orthorhombic SrZnO2 (100)/cubic AlAs (110) heterointerface; r2SCAN+rVV10 with HSE06 band edges; ΔEv (SrZnO2 relative to AlAs) -0.26 eV; ΔEc (SrZnO2 relative to AlAs) 1.61 eV
cubic dimagnesium silicide; r2SCAN+rVV10; bulk modulus K 59 GPa [lab value: bulk modulus = 57 GPa]
ilmenite-type nickel titanium trioxide; DFT-r2SCAN (remark: without scattering by spins); lattice thermal conductivity κa at 300 K from r2SCAN BTE calculations 11.08 W/(m K); r2SCAN lattice thermal conductivity κL in the b direction at 300 K from the phonon Boltzmann equation 11.08 W/(m K); lattice thermal conductivity κL in the c direction at 300 K from the phonon BTE with the r2SCAN functional 11.77 W/(m K); average lattice thermal conductivity κL at 300 K without isotope scattering (Boltzmann transport equation, r2SCAN) 11.42 W/(m K); lattice contribution to the thermal conductivity at 300 K, maximized over direction (Boltzmann equation, r2SCAN functional) 11.77 W/(m K)
cubic Cu3TaSe4 (110)/cubic MgAl2O4 (110); r2SCAN+rVV10; minimum interfacial distance 2.03 Å
Cr3Ge (Pm-3n), (110)-oriented surface, top layer a half layer of Cr, then Cr and Cr and, on the other side, top layer a half layer of Cr, then Ge; DFT-r2SCAN; average surface formation energy 1.77 J/m²; half the trace of the mean surface stress tensor (tensile positive) -1.4 N/m
InPSe3S (P1); r2SCAN+rVV10; energy separation ΔE to the next valence band 0.51 eV
Al3BAs4 (Cm); DFT-HSE06; theoretical smallest direct gap 1.647 eV
Ba2YTaO6 (I4/m), F on O's site, site 8h at 0.24 0.29 0, in the growth that favours it most; r2SCAN with HSE06 band edges (remark: further charges may be stable); defect formation energy with EF halfway between the VBM and CBM -0.86 eV
LiGa2AsSe2 (I-4m2); DFT-r2SCAN; formation enthalpy -0.84 eV atom⁻¹
NiAs-type CuSn (P63/mmc); DFT-r2SCAN; DOS at EF 0.31 per eV per atom
scheelite-type barium tungsten oxide (I41/a), crystal structure from r2SCAN with D4 dispersion; DFT-r2SCAN; ε∞ 3.29
YPd6As4 (P-6m2); DFT-r2SCAN; imaginary part of the interband dielectric function at 3 eV 11; imaginary part of the interband dielectric function at 5 eV 7.2
Mg2NiRuAs2 (Ibam); DFT-r2SCAN; main component Vzz of the EFG tensor at As -8.74 ×10²¹ V/m²; quadrupole asymmetry parameter for arsenic 0.19; magnitude of the As quadrupole coupling constant 65.7 MHz; position of the highest-frequency peak in the arsenic NQR spectrum 33.1 MHz
Hf4AuGeN2 (P-6m2), (11-20)-oriented surface, 8.0 Å thick layer; HSEsol; near-Fermi-level density of states (DOS, window half-width ≈ 0.2 eV) 0.380 states/eV per atom
Sr2YHfAs4 (P2/m); r2SCAN+rVV10; imaginary part of the interband dielectric function at 3 eV 5.4; imaginary part of the interband dielectric function at 5 eV 8.5
Mg2Ag5Ga5 (C2/m); DFT-r2SCAN; bare conduction-electron plasma energy Ep 6.94 eV; minimum unscreened plasma energy over polarizations 6.38 eV; first (lowest) plasmon energy 11.68 eV; plasmonic quality factor −ε1/ε2 at 633 nm 1.1; fraction of incident sunlight absorbed by an opaque specimen 19 %; fraction of daylight transmitted by a 10-nm-thick film 19 %